First-principles data

cubic Laves phase Ru2Th
functional: DFT (r2SCAN)
rms displacement along one axis at 0 K (Th): 0.035 Å
rms displacement along one axis at 0 K (Ru): 0.041 Å

MnLi3O4 (#31)
functional: r²SCAN+U
rms displacement along one axis at 0 K (Li): 0.082 Å
rms displacement along one axis at 0 K (Mn): 0.040 Å
rms displacement along one axis at 0 K (O): 0.059 Å